Calculated properties

| Compound | Space group | Functional | Result |
|---|---|---|---|
| Sc2PtSi | P21/m | r2SCAN meta-GGA | cell volume V (Z = 2) 150.2 Å³ |
| Ca3Zn3Te2O12 | Ia-3d | r²SCAN+rVV10 | cell volume (Z = 8) 1966 Å³ |
| Hg2Mg3SSe4 | R3m | GGA-PBEsol | unit cell volume (hexagonal axes) 796.5 Å³; number of formula units Z 3 |
| BAl6N6Sb | R3m, #160 | r2SCAN meta-GGA | unit cell volume (hexagonal axes, Z = 3) 502.7 Å³ |
| FeNi | Pmmn, #59 | r2SCAN meta-GGA | cell volume 45.00 Å³; number of formula units Z 2 |
| Sc3CuZn3Si2 | P-62m | PET-OMat-S (machine-learned potential) | conventional cell volume (Z = 1) 148.5 Å³ |
| LuMnRh2 | Fm-3m, #225 | r2SCAN meta-GGA | unit cell volume (16 atoms) 260.0 Å³; volume per atom 16.25 Å³ |
| TlSe-type TlInS2 | - | GGA-PBEsol | conventional cell volume 396.4 Å³; number of formula units Z 4 |
| Ti2Be2C3 | R-3m, #166 | r2SCAN meta-GGA | unit cell volume (hexagonal axes, Z = 3) 183.1 Å³ |
| MgCdSSe | Cm, #8 | r²SCAN+D4 | cell volume 407.2 Å³; number of formula units Z 4 |
| CaEu(CO3)2 | P2_1/m, #11 | r2SCAN meta-GGA | unit cell volume 250.0 Å³; number of atoms in the cell 20; volume per atom 12.50 Å³ |
| Ca4PdAu2 | R-3m, #166 | r2SCAN meta-GGA | conventional cell volume (hexagonal axes, Z = 3) 546.6 Å³ |